First-principles data

Crystal; Symmetry; Theory; Total magnetic moment per atom [Bohr magnetons per atom]
SrCaS2; Pmmn; r²SCAN; 0.00
ZnCr2O6; C2/m; r²SCAN+U; 0.00